Computed values

* LaBi3S6 in P21/m: r2SCAN + spin-orbit coupling (remark: The undoped crystal's own electrons and holes change the coefficient by 10 μV/K or more up to 10¹⁸ per cm³ at 900 K, and the second set's often at heavier doping and lower temperature too. Those values hang on the gap, and on giving electrons and holes the same relaxation time. r2SCAN usually makes a gap too narrow. HSE06 gives these bands a gap of 1.32 eV) undoped Seebeck coefficient (600 K) -175 μV/K, undoped Seebeck coefficient (900 K) -114 μV/K
* CdBa2As2 in Cmc21, no. 36: HSE06 + spin-orbit coupling undoped Seebeck coefficient (600 K) -438 μV/K, undoped Seebeck coefficient (900 K) -313 μV/K
* YP7 in P21/c, no. 14: HSE06 + spin-orbit coupling undoped Seebeck coefficient (best conducting, 600 K) -441 μV/K, undoped Seebeck coefficient (best conducting, 900 K) -382 μV/K, undoped Seebeck coefficient (second, 600 K) 648 μV/K, undoped Seebeck coefficient (second, 900 K) 378 μV/K, undoped Seebeck coefficient (third, 600 K) 49 μV/K, undoped Seebeck coefficient (third, 900 K) 17 μV/K
* HgCu2GeTe2S2 in Fmm2, no. 42: r2SCAN + spin-orbit coupling (remark: The undoped crystal's own electrons and holes change the coefficient by 10 μV/K or more up to 10²⁰ per cm³ at 300 K, up to 10²⁰ at 600 K and up to 10²¹ at 900 K, and the second set's often at heavier doping and lower temperature too. Those values, of which some even have their sign reversed, hang on the overlap, and on giving electrons and holes the same relaxation time. r2SCAN can close a real gap. HSE06 gives these bands a gap of 0.40 eV) undoped Seebeck coefficient (c, 300 K) 4 μV/K, undoped Seebeck coefficient (c, 600 K) -26 μV/K, undoped Seebeck coefficient (c, 900 K) -51 μV/K
* CdBeGe2P4 in I-4, no. 82: r2SCAN + spin-orbit coupling undoped Seebeck coefficient (a, 600 K) -153 μV/K, undoped Seebeck coefficient (a, 900 K) -77 μV/K, undoped Seebeck coefficient (c, 900 K) 84 μV/K
* InSb2Se in C2/m, no. 12: HSE06 + spin-orbit coupling undoped Seebeck coefficient (third, 300 K) -4 μV/K, undoped Seebeck coefficient (third, 600 K) -13 μV/K, undoped Seebeck coefficient (third, 900 K) -9 μV/K
* ZnCa3ON2 in P4/mmm, no. 123: HSE06 + spin-orbit coupling undoped Seebeck coefficient (900 K) 27 μV/K
* In3AsTe3 in Cm, no. 8: r2SCAN + spin-orbit coupling (remark: The undoped crystal's own electrons and holes change the coefficient by 10 μV/K or more up to 10¹⁸ per cm³ at 300 K, up to 10¹⁹ at 600 K and up to 10²⁰ at 900 K, and the second set's often at heavier doping and lower temperature too. Those values, of which some even have their sign reversed, hang on the gap, and on giving electrons and holes the same relaxation time. r2SCAN usually makes a gap too narrow. HSE06 gives these bands a gap of 0.37 eV) undoped Seebeck coefficient (300 K) -97 μV/K, undoped Seebeck coefficient (600 K) -71 μV/K, undoped Seebeck coefficient (900 K) -71 μV/K
* GaCuTeS in Cc, no. 9: r2SCAN + spin-orbit coupling (remark: The undoped crystal's own electrons and holes change the coefficient by 10 μV/K or more up to 10¹⁸ per cm³ at 900 K, and the second set's often at heavier doping and lower temperature too. Those values hang on the gap, and on giving electrons and holes the same relaxation time. r2SCAN usually makes a gap too narrow. HSE06 gives these bands a gap of 1.55 eV) undoped Seebeck coefficient (best conducting, 600 K) -557 μV/K, undoped Seebeck coefficient (best conducting, 900 K) -429 μV/K, undoped Seebeck coefficient (second, 600 K) -373 μV/K, undoped Seebeck coefficient (second, 900 K) -358 μV/K, undoped Seebeck coefficient (third, 600 K) -524 μV/K, undoped Seebeck coefficient (third, 900 K) -219 μV/K
* In4SeS3 in Pmn21, no. 31: HSE06 + spin-orbit coupling undoped Seebeck coefficient (a, 900 K) -617 μV/K, undoped Seebeck coefficient (b, 900 K) -474 μV/K, undoped Seebeck coefficient (c, 900 K) -531 μV/K
* Pd2BaAs2 in P4/mmm, no. 123: r2SCAN + spin-orbit coupling (remark: The undoped crystal's own electrons and holes change the coefficient by 10 μV/K or more up to 10²¹ per cm³ at 300 K, up to 10²¹ at 600 K and up to 10²¹ at 900 K, and the second set's often at heavier doping and lower temperature too. Those values, of which some even have their sign reversed, hang on the overlap, and on giving electrons and holes the same relaxation time. r2SCAN can close a real gap) undoped Seebeck coefficient (a, 300 K) -4 μV/K, undoped Seebeck coefficient (a, 600 K) -9 μV/K, undoped Seebeck coefficient (a, 900 K) -12 μV/K, undoped Seebeck coefficient (c, 300 K) -22 μV/K, undoped Seebeck coefficient (c, 600 K) -27 μV/K, undoped Seebeck coefficient (c, 900 K) -31 μV/K
* Sn5Se7 in C2/m: r2SCAN + spin-orbit coupling (remark: The undoped crystal's own electrons and holes change the coefficient by 10 μV/K or more up to 10²⁰ per cm³ at 300 K, up to 10²¹ at 600 K and up to 10²¹ at 900 K, and the second set's often at heavier doping and lower temperature too. Those values, of which some even have their sign reversed, hang on the overlap, and on giving electrons and holes the same relaxation time. r2SCAN can close a real gap. HSE06 gives these bands no gap) undoped Seebeck coefficient (300 K) -6 μV/K, undoped Seebeck coefficient (600 K) 0 μV/K
* CaAu2O4 in I41/a: r2SCAN + spin-orbit coupling undoped Seebeck coefficient (a, 900 K) -574 μV/K, undoped Seebeck coefficient (c, 900 K) -194 μV/K
* Al3BC in P63/mmc, no. 194: r2SCAN + spin-orbit coupling (remark: The undoped crystal's own electrons and holes change the coefficient by 10 μV/K or more up to 10¹⁸ per cm³ at 600 K and up to 10¹⁹ at 900 K, and the second set's often at heavier doping and lower temperature too. Those values hang on the gap, and on giving electrons and holes the same relaxation time. r2SCAN usually makes a gap too narrow. HSE06 gives these bands a gap of 0.99 eV) undoped Seebeck coefficient (a, 600 K) -161 μV/K, undoped Seebeck coefficient (a, 900 K) -104 μV/K, undoped Seebeck coefficient (c, 600 K) -596 μV/K, undoped Seebeck coefficient (c, 900 K) -468 μV/K
* SbTeSe in C2/m, no. 12: r2SCAN + spin-orbit coupling (remark: The undoped crystal's own electrons and holes change the coefficient by 10 μV/K or more up to 10¹⁹ per cm³ at 300 K, up to 10²⁰ at 600 K and up to 10²⁰ at 900 K, and the second set's often at heavier doping and lower temperature too. Those values, of which some even have their sign reversed, hang on the overlap, and on giving electrons and holes the same relaxation time. r2SCAN can close a real gap. HSE06 gives these bands a gap of 0.21 eV) undoped Seebeck coefficient (300 K) -2 μV/K, undoped Seebeck coefficient (600 K) 5 μV/K, undoped Seebeck coefficient (900 K) -22 μV/K
* DyH3 in P-3c1, no. 165: r2SCAN + spin-orbit coupling (remark: The undoped crystal's own electrons and holes change the coefficient by 10 μV/K or more up to 10¹⁹ per cm³ at 300 K, up to 10¹⁹ at 600 K and up to 10²⁰ at 900 K, and the second set's often at heavier doping and lower temperature too. Those values hang on the gap, and on giving electrons and holes the same relaxation time. r2SCAN can close a real gap. In the DFT code and without spin-orbit coupling, HSE06 gives these bands a gap of 0.22 eV) undoped Seebeck coefficient (a, 300 K) 2 μV/K, undoped Seebeck coefficient (a, 600 K) 3 μV/K, undoped Seebeck coefficient (a, 900 K) 4 μV/K, undoped Seebeck coefficient (c, 300 K) 28 μV/K, undoped Seebeck coefficient (c, 600 K) 31 μV/K, undoped Seebeck coefficient (c, 900 K) 30 μV/K
* Ba2P7Cl in P21/m, no. 11: r2SCAN + spin-orbit coupling undoped Seebeck coefficient (best conducting, 900 K) 428 μV/K, undoped Seebeck coefficient (second, 900 K) -746 μV/K, undoped Seebeck coefficient (third, 900 K) -946 μV/K
* Pt4Zr3Sb4 in I-42m, no. 121: HSE06 + spin-orbit coupling undoped Seebeck coefficient (a, 600 K) 168 μV/K, undoped Seebeck coefficient (a, 900 K) 91 μV/K, undoped Seebeck coefficient (c, 600 K) -183 μV/K, undoped Seebeck coefficient (c, 900 K) -190 μV/K
* Zn7MgO8 in Cm, no. 8: r2SCAN + spin-orbit coupling undoped Seebeck coefficient (best conducting, 900 K) -666 μV/K, undoped Seebeck coefficient (second, 900 K) -675 μV/K, undoped Seebeck coefficient (third, 900 K) -724 μV/K
* ZnHgTe2 in P-4m2, no. 115: HSE06 + spin-orbit coupling undoped Seebeck coefficient (600 K) -426 μV/K, undoped Seebeck coefficient (900 K) -284 μV/K
* ZrSiSe in P4/nmm, no. 129: HSE06 + spin-orbit coupling undoped Seebeck coefficient (a, 600 K) 21 μV/K, undoped Seebeck coefficient (a, 900 K) 22 μV/K, undoped Seebeck coefficient (c, 300 K) -34 μV/K, undoped Seebeck coefficient (c, 600 K) -45 μV/K, undoped Seebeck coefficient (c, 900 K) -44 μV/K
* GeSb2Te4 in Pbam, no. 55: r2SCAN + spin-orbit coupling (remark: The undoped crystal's own electrons and holes change the coefficient by 10 μV/K or more up to 10¹⁸ per cm³ at 300 K, up to 10²⁰ at 600 K and up to 10²⁰ at 900 K, and the second set's often at heavier doping and lower temperature too. Those values, of which some even have their sign reversed, hang on the gap, and on giving electrons and holes the same relaxation time. r2SCAN usually makes a gap too narrow. HSE06 gives these bands a gap of 0.38 eV) undoped Seebeck coefficient (300 K) -22 μV/K, undoped Seebeck coefficient (600 K) -18 μV/K, undoped Seebeck coefficient (900 K) -23 μV/K
* alpha-PtNa2O3 in C2/c, no. 15: r2SCAN + spin-orbit coupling undoped Seebeck coefficient (best conducting, 900 K) -238 μV/K, undoped Seebeck coefficient (second, 900 K) -50 μV/K, undoped Seebeck coefficient (third, 900 K) -932 μV/K
* SnHgAg2Se2S2 in C2, no. 5: r2SCAN + spin-orbit coupling (remark: The undoped crystal's own electrons and holes change the coefficient by 10 μV/K or more up to 10¹⁸ per cm³ at 300 K, up to 10¹⁹ at 600 K and up to 10²⁰ at 900 K, and the second set's often at heavier doping and lower temperature too. Those values, of which some even have their sign reversed, hang on the gap, and on giving electrons and holes the same relaxation time. r2SCAN usually makes a gap too narrow. HSE06 gives these bands a gap of 0.74 eV) undoped Seebeck coefficient (third, 300 K) -262 μV/K, undoped Seebeck coefficient (third, 600 K) -136 μV/K, undoped Seebeck coefficient (third, 900 K) -103 μV/K
* As4Se3 in R-3m, no. 166: r2SCAN + spin-orbit coupling (remark: The undoped crystal's own electrons and holes change the coefficient by 10 μV/K or more up to 10¹⁹ per cm³ at 300 K, up to 10²⁰ at 600 K and up to 10²⁰ at 900 K, and the second set's often at heavier doping and lower temperature too. Those values, of which some even have their sign reversed, hang on the gap, and on giving electrons and holes the same relaxation time. r2SCAN usually makes a gap too narrow. HSE06 gives these bands a gap of 0.14 eV) undoped Seebeck coefficient (300 K) 15 μV/K, undoped Seebeck coefficient (600 K) -24 μV/K, undoped Seebeck coefficient (900 K) -48 μV/K
* BiLa2O5 in P21/c, no. 14: r2SCAN + spin-orbit coupling (remark: The undoped crystal's own electrons and holes change the coefficient by 10 μV/K or more up to 10²⁰ per cm³ at 300 K, up to 10²⁰ at 600 K and up to 10²¹ at 900 K, and the second set's often at heavier doping and lower temperature too. Those values, of which some even have their sign reversed, hang on the gap, and on giving electrons and holes the same relaxation time. r2SCAN usually makes a gap too narrow. HSE06 gives these bands a gap of 0.11 eV) undoped Seebeck coefficient (third, 300 K) 71 μV/K, undoped Seebeck coefficient (third, 600 K) 97 μV/K, undoped Seebeck coefficient (third, 900 K) 86 μV/K
* Na3As-type Na3P: HSE06 + spin-orbit coupling undoped Seebeck coefficient (600 K) -761 μV/K, undoped Seebeck coefficient (900 K) -487 μV/K
* Sc2MgSe4 spinel: HSE06 + spin-orbit coupling undoped Seebeck coefficient (900 K) -199 μV/K
* Cu3TaTeSe2S in Cm: r2SCAN + spin-orbit coupling undoped Seebeck coefficient (900 K) 225 μV/K
* CdSnSbP in I212121: HSE06 + spin-orbit coupling undoped Seebeck coefficient (c, 300 K) -385 μV/K, undoped Seebeck coefficient (c, 600 K) -205 μV/K, undoped Seebeck coefficient (c, 900 K) -150 μV/K
* CaSrP2 in P-62m, no. 189: HSE06 + spin-orbit coupling undoped Seebeck coefficient (a, 600 K) 579 μV/K, undoped Seebeck coefficient (a, 900 K) 446 μV/K, undoped Seebeck coefficient (c, 600 K) -554 μV/K, undoped Seebeck coefficient (c, 900 K) -414 μV/K
* Ag5PTe2S4 in Amm2, no. 38: r2SCAN + spin-orbit coupling (remark: The undoped crystal's own electrons and holes change the coefficient by 10 μV/K or more up to 10²⁰ per cm³ at 300 K, up to 10²¹ at 600 K and up to 10²¹ at 900 K, and the second set's often at heavier doping and lower temperature too. Those values, of which some even have their sign reversed, hang on the overlap, and on giving electrons and holes the same relaxation time. r2SCAN can close a real gap. HSE06 gives these bands a gap of 0.16 eV) undoped Seebeck coefficient (c, 300 K) -145 μV/K, undoped Seebeck coefficient (c, 600 K) -104 μV/K, undoped Seebeck coefficient (c, 900 K) -71 μV/K